Calculated properties

Formula  Symmetry  Theory  Result
CsCl-type NiMn  -  PET-OMat-S (machine-learned potential)  unit cell volume (2 atoms) 24.70 Å³
W<sub>2</sub>GeP  P4mm, tetragonal  GGA-PBEsol  unit cell volume (Z = 1) 57.36 Å³
jalpaite (Ag<sub>3</sub>CuS<sub>2</sub>)  -  GGA-PBEsol  unit cell volume (Z = 8) 821.3 Å³
Pb<sub>3</sub>TeO<sub>6</sub>  R-3, rhombohedral  r²SCAN  unit cell volume (hexagonal axes, 60 atoms) 1019 Å³
CsBaF3  R3c  r²SCAN  unit cell volume (hexagonal axes, 30 atoms) 747.1 Å³; volume per atom 24.90 Å³
LaCu2In  Fm-3m  r²SCAN  unit cell volume (Z = 4) 321.6 Å³
BeCdGe2P4  I-4  r²SCAN  unit cell volume 318.1 Å³; number of atoms in the cell 16; volume per atom 19.88 Å³
MoMnPt<sub>14</sub>  P4/mmm, tetragonal  r²SCAN  unit cell volume (Z = 1) 242.9 Å³
Ca<sub>2</sub>Pd<sub>2</sub>Sn  Fdd2, orthorhombic  r²SCAN  unit cell volume 925.2 Å³; number of formula units Z 8
Mg<sub>3</sub>CdO<sub>4</sub>  Pm-3m, cubic  SevenNet-0 (machine-learned potential)  unit cell volume 87.98 Å³; number of formula units Z 1
Ni3(PO4)(P2O7)  P21/c  r²SCAN  unit cell volume 771.1 Å³; number of formula units Z 4
Rb<sub>2</sub>SCl<sub>4</sub>  I4/mmm, tetragonal  rSCAN  unit cell volume (Z = 2) 453.3 Å³; volume per atom 32.38 Å³